With r2SCAN+rVV10 and r2SCAN, we obtain for In7Te10 (R32, #155) a vibrational frequency with the highest IR intensity of 141 cm-1, an intensity of the strongest IR band of 302 km/mol, a total infrared absorption intensity of 2101 km/mol and a highest longitudinal-optic (LO) polar mode frequency of 198 cm-1. With DFT-r2SCAN, we obtain for Sc2TiZn3 (P4/mmm, #123) a DOS(E_F) of 0.54 per eV per atom. Calculations on Sr2TeS (R-3m) with r2SCAN+rVV10 shifted to the HSE06 gap yield a long-wavelength refractive index of 2.23, an optical dielectric constant of 4.99, a RI at 589 nm of 2.37, a birefringence Δn at long wavelengths of 0.009, an optical birefringence at 589 nm of 0.001 and a direct absorption edge (α = 1 μm⁻¹) of 3.10 eV. With DFT-r2SCAN, we obtain for Mn2CoSn (F-43m) (at 10 GPa) a calculated band-gap energy of 0.0 eV. With DFT-r2SCAN, we obtain for HfTa2B4 (Immm) a R(450 nm) of 47 %, a R(550 nm) of 52 %, a R(633 nm) of 53 % and a R(650 nm) of 53 %. With DFT-r2SCAN, we obtain for CaAg2Sn2 (I4/mmm, #139) an unscreened plasma frequency of 5.31 eV, a √⟨v_F²⟩ of 9.06 ×10⁵ m/s, a product of resistivity and mean free path of 16.5 ×10⁻¹⁶ Ω m², a lowest plasma frequency ω_p of 4.95 eV, a ħω_p (max) of 5.96 eV and a resistivity scaling figure of merit ρλ for the best axis of 13.0 ×10⁻¹⁶ Ω m². With r2SCAN+rVV10, we obtain for beta-SbBr3 an E_hull of 6 meV/atom, an atomisation energy per atom of 2.47 eV/atom, a crystallographic density D_x of 4.52 g/cm³ and an energy of formation including the spin-orbit interaction of -0.656 eV/atom. In the lab, SbBr3 (orthorhombic) shows a formation enthalpy of -259.4 kJ/mol (298 K). In the lab, SbBr3 (phase not stated) shows a cohesive energy of 2.25 eV per atom (heats of formation) and a density of 4.35 g/cm³ (298 K). With DFT-r2SCAN, we obtain for Sm2Fe2O3Se2 (I4/mmm, #139) a m* of holes parallel to the (001) plane of 3.4 mₑ.